formula & space group & functional & result \\
\hline
orthorhombic Y$_5$In$_2$Ga$_2$ & #64 & r²SCAN & zz component of the In electric-field-gradient tensor in its principal axis system 14.8 ×10²¹ V/m²; EFG asymmetry parameter η at the In site 0.13; abs(C$_Q$) for In 276 MHz; frequency of the uppermost In NQR line 45.9 MHz; zz component of the Ga electric-field-gradient tensor in its principal axis system 3.21 ×10²¹ V/m²; EFG asymmetry parameter η at the Ga site 0.79 \\
tetragonal Ca$_2$Pt$_7$GaAs$_3$ & #119 & r²SCAN & zz component of the Ca electric-field-gradient tensor in its principal axis system 1.09 ×10²¹ V/m²; EFG asymmetry parameter η at the Ca site 0.72; abs(C$_Q$) for Ca 1.08 MHz; frequency of the uppermost Ca NQR line 0.218 MHz; zz component of the Ga electric-field-gradient tensor in its principal axis system -0.67 ×10²¹ V/m²; EFG asymmetry parameter η at the Ga site 0.00 \\